Computed values

crystal & symmetry & theory & result \\
\hline
Ba2Zn3 & R-3m & r2SCAN & unit cell volume (hexagonal axes, Z = 3) 501.1 Å³ \\
HgCd2 & I4/mmm & r2SCAN & unit cell volume (6 atoms) 136.9 Å³ \\